{"formula": "Y3Au7Si4", "sg": "C2/m", "xc": "r²SCAN", "convex hull distance ΔE_hull [meV per atom]": 27, "cohesive energy (E_coh) [eV/atom]": 4.56, "total density of states (TDOS) at EF [per eV per atom]": 0.28, "bare Sommerfeld coefficient [mJ/(mol K²)]": 9.4, "volumetric mass density [g/cm^3]": 11.18, "formation energy with SOC [eV/atom]": -0.658}
{"formula": "CoNi5", "sg": "Cmmm", "xc": "PBEsol+DMFT", "Sommerfeld coefficient γ [mJ/(mol K²)]": 154.74}
{"formula": "Li2CrO3", "sg": "C2/c", "xc": "harmonic phonons (r2SCAN+U, with PBEsol+U's Born charges)", "ω_upper/ω_lower of the lowest-lying phonon gap (r2SCAN+U, 1 if none)": 1, "phonon zero-point energy EZP from r2SCAN with a Hubbard U correction [meV per atom]": 76.1, "phonon entropy at 298 K calculated with r²SCAN+U [J/(mol K)]": 85.2, "phonon heat capacity at 298 K in the harmonic approximation (r2SCAN+U) [J/(mol K)]": 108.0}
{"formula": "Ti2Ru5Al3", "sg": "P2/m", "case": "(110) face, d_slab = 5.5 Å", "xc": "PBEsol+DMFT", "Sommerfeld coefficient γ [mJ/(mol K²)]": 18.17}
{"formula": "Ni3AgSn2Sb", "sg": "Cm", "case": "(010) face, d_slab = 8.2 Å", "xc": "PBEsol+DMFT", "Sommerfeld coefficient γ [mJ/(mol K²)]": 13.370}
{"formula": "Ti6FeSn2", "sg": "P-62m", "xc": "r²SCAN", "convex hull distance ΔE_hull [meV per atom]": 52, "cohesive energy (E_coh) [eV/atom]": 4.64, "total density of states (TDOS) at EF [per eV per atom]": 0.60, "bare Sommerfeld coefficient [mJ/(mol K²)]": 12.78, "volumetric mass density [g/cm^3]": 6.11, "formation energy with SOC [eV/atom]": -0.280}
{"formula": "RuPd3Al4", "sg": "Im-3m", "xc": "PBEsol", "linear CTE α_avg (300 K) [×10⁻⁶ K⁻¹]": 11.10, "mean Gruneisen parameter ⟨γ⟩ (300 K)": 2.217, "constant-pressure heat capacity (Cp) at room temperature [J/(mol K)]": 188.64, "third-law entropy at 298.15 K [J/(mol K)]": 234.32}
{"formula": "Zr3FeRh2", "sg": "P4/mmm", "xc": "PBEsol+DMFT", "Sommerfeld coefficient γ [mJ/(mol K²)]": 20.790}
{"formula": "Ni2Cu2Al", "sg": "I4/mmm", "xc": "PBEsol+DMFT", "Sommerfeld coefficient γ [mJ/(mol K²)]": 6.300}
{"formula": "IrO2", "sg": "P42/mnm", "xc": "r²SCAN", "constant-pressure heat capacity at room temperature [J/(mol K)]": 53.1, "specific heat capacity at room temperature [kJ/(kg K)]": 0.237, "electronic contribution to the heat capacity [J/(mol K)]": 0.9, "lab value": "heat capacity 57.32 J/(mol K) (298 K)"}
{"formula": "CoPtNi2Al4", "sg": "P4mm", "xc": "PBEsol+DMFT", "Sommerfeld coefficient γ [mJ/(mol K²)]": 16.496}
{"formula": "SrPdFeP2", "sg": "F222", "xc": "PBEsol+DMFT", "Sommerfeld coefficient γ [mJ/(mol K²)]": 48.940}
{"formula": "CaLa2YTe4", "sg": "P2/m", "xc": "r2SCAN+rVV10", "convex hull distance ΔE_hull [meV per atom]": 27, "cohesive energy (E_coh) [eV/atom]": 4.90, "total density of states (TDOS) at EF [per eV per atom]": 0.53, "bare Sommerfeld coefficient [mJ/(mol K²)]": 9.92, "volumetric mass density [g/cm^3]": 5.97, "formation energy with SOC [eV/atom]": -1.762}
{"formula": "Ni4Ge3Te", "sg": "Pmm2", "xc": "r²SCAN", "convex hull distance ΔE_hull [meV per atom]": 66, "cohesive energy (E_coh) [eV/atom]": 4.26, "total density of states (TDOS) at EF [per eV per atom]": 0.62, "bare Sommerfeld coefficient [mJ/(mol K²)]": 11.68, "volumetric mass density [g/cm^3]": 8.16, "formation energy with SOC [eV/atom]": -0.189}
{"formula": "CaPd3", "sg": "Pm-3m", "xc": "r²SCAN", "convex hull distance ΔE_hull [meV per atom]": 49, "cohesive energy (E_coh) [eV/atom]": 4.12, "total density of states (TDOS) at EF [per eV per atom]": 0.72, "bare Sommerfeld coefficient [mJ/(mol K²)]": 6.84, "volumetric mass density [g/cm^3]": 8.74}
{"formula": "rhombohedral trinickel diselenide (Ni3Se2)", "xc": "PBEsol+DMFT", "Sommerfeld coefficient γ [mJ/(mol K²)]": 8.510}